Simulation summary

formula & symmetry & case & theory & remark & result \\
\hline
Na₂AgUS₄ & P2/m & - & HSE06 & - & calculated band gap 1.2 eV \\
Rb₃Cu₂ZnF₉ & P3̄m1 & - & r2SCAN & - & calculated E_CBM − E_VBM in the gapped spin channel 4.50 eV \\
Ge2As2Se5 & P-3m1 & - & r2SCAN+D4 & - & volumetric mass density 5.62 g/cm³; energy relative to the most stable decomposition products 110 meV/atom \\
OsTlCl₆ & R3̄m & - & HSE06 & - & maximum site-projected spin moment 2.150 μ_B \\
V₂(PO₄)₃ & P1̄ & - & r2SCAN+U & - & NV (300 K) 8e+20 cm⁻³; energy offset ΔE to the next same-spin valence band 0.12 eV; energy separation between the spin-up and spin-down valence-band maxima 1.02 eV \\
CuTiSnS₄ & Imma & - & HSE06 & - & largest magnitude of the magnetisation integrated over one Ti-centred atomic sphere 0.70 μ_B \\
Ca₂AgGaF₈ & Cmmm & - & r2SCAN & - & principal EFG component Vzz at the Ga site 3.22 ×10²¹ V/m²; asymmetry parameter η of the Ga EFG tensor 0.12; magnitude of CQ(Ga) 13.3 MHz; Ga NQR frequency ν_NQR (highest line) 6.67 MHz \\
Sc3PtGaAl2Ge2 & Amm2 & - & r2SCAN & - & reflectance (λ = 450 nm) 50 %; reflectance (λ = 550 nm) 52 %; reflectance (λ = 633 nm) 49 %; reflectance (λ = 650 nm) 49 % \\
Ca₁₀InNb₅O₂₄ & P1̄ & start: r²SCAN, carriers: electrons & G0W0@r2SCAN, with spin-orbit coupling where it matters, at 300 K & - & DOS mass of electrons mde from G0W0 quasiparticle bands 2.76 m_0 \\
TaNSe & R3̄m & T/K = 600 & r2SCAN+rVV10 & - & frequency below which phonons contribute 50% of κL in 100 nm grains 93 cm⁻¹; frequency below which phonons contribute 90% of κL in 100 nm grains 170 cm⁻¹ \\
Mg3SSe2 & Immm & at 5 GPa & r2SCAN & - & softest optical mode frequency at q = 0 (negative if unstable) 124.0 cm⁻¹; average lattice thermal conductivity at 300 K 11.14 W/m·K; isotopically pure lattice thermal conductivity κ_pure at 300 K, averaged over x, y and z 11.48 W/m·K \\
SrHf₄S₈ & R3̄m & - & r2SCAN & - & principal EFG component Vzz at the Sr site -3.92 ×10²¹ V/m²; asymmetry parameter η of the Sr EFG tensor 0.00; magnitude of CQ(Sr) 28.9 MHz; Sr NQR frequency ν_NQR (highest line) 4.82 MHz \\
Cd₄Se₃S & Pmn2₁ & T/K = 300 & r2SCAN+rVV10 & - & phonon frequency below which 50% of the heat is carried 25 cm⁻¹; phonon frequency below which 90% of the heat is carried 63 cm⁻¹ \\
Rb₂Pt₃CmS₆ & Fmmm & - & r2SCAN+rVV10 & - & Pt 5d partial density of states at the Fermi level per eV per Pt atom 0.26; Cm 6d PDOS at EF (states/eV/Cm atom) 0.028; Cm 5f PDOS at EF (states/eV/Cm atom) 0.065; S 3p partial density of states at the Fermi level per eV per S atom 0.18 \\
KFe₂S₃ & Cmcm & - & r2SCAN and HSE06 & - & optical permittivity ε_opt 5.38; ionic dielectric constant ε_ion 4.52; n 2.32; birefringence Δn 0.633; R (below Eg) 0.158; αe 19.6 Å³ per formula unit \\
KBa₂IO₆ & R3̄ & - & r2SCAN & - & energy spacing of the two uppermost valence bands 0.08 eV \\
Ca₃MgAg₂ & P4/mmm & - & r2SCAN & - & imaginary dielectric function ε2 (interband only) at 0.5 eV 35; imaginary dielectric function ε2 (interband only) at 0.75 eV 9.7; imaginary dielectric function ε2 (interband only) at 1 eV 5.5; imaginary dielectric function ε2 (interband only) at 1.25 eV 4.8; imaginary dielectric function ε2 (interband only) at 1.5 eV 5.4; imaginary dielectric function ε2 (interband only) at 2 eV 6.7 \\
BaPdP & P63/mmc & (11-20) surface, 6.2 Å film & HISS+SOC & - & calculated band gap 0.0 eV \\
In₄GeS₄ & Pa3̄ & T/K = 600 & r2SCAN & - & median phonon mean free path for heat conduction 120 nm; thermal-conductivity-weighted median phonon group velocity 2.0 km s⁻¹; median lifetime of the phonons responsible for heat conduction 46 ps \\
BiInO₃ & Pna2₁ & antisite bismuth on the indium sublattice & r2SCAN with HSE06 band edges & further charges may be stable & zero-phonon line (ZPL) for electron capture at q = +2 2.71 eV; lattice relaxation energy for electron capture by the +2 charge state 1.03 eV; ⟨ħω⟩ (e⁻ capture, initial q = +2) 66 meV; lower bound on the Huang–Rhys factor S for electron capture in charge state +2 15.6; emission peak energy for radiative electron capture in charge state +2 1.69 eV \\
cubic K₂SnCl₆ & Fm3̄m & (001) biaxial strain, ε∥ = +2%, ε⊥ = 0 & PET-OMat-S (machine-learned potential) & - & E_strain 1.840 meV/atom; average in-plane normal stress (+ tensile, − compressive) 0.461 GPa \\
chalcopyrite MgSiP₂ & - & phosphorus vacancy, growth conditions giving the lowest defect formation energy & r2SCAN with HSE06 band edges & - & formation energy (charge +3, Fermi level at VBM) 0.99 eV; formation energy (charge +2, Fermi level at VBM) 1.28 eV; formation energy (charge +1, Fermi level at VBM) 1.62 eV; formation energy (charge 0, Fermi level at VBM) 2.75 eV; formation energy (charge -1, Fermi level at VBM) 4.30 eV; formation energy (charge -2, Fermi level at VBM) 7.13 eV \\
Hf₃MoO₉ & P1̄ & - & HSE06 & - & calculated direct gap Eg^dir 4.12 eV \\
NaTlP₂O₇ & P1̄ & - & HSE06 & - & calculated direct gap Eg^dir 3.68 eV; calculated band gap with SOC 3.56 eV; calculated lowest direct energy gap with spin–orbit effects 3.69 eV \\